Calculated properties

Within r2SCAN, LuMoO4Br [P-1] (remark: without LO-TO splitting) is found to have an ω$_{max}$(Γ) of 965 1/cm.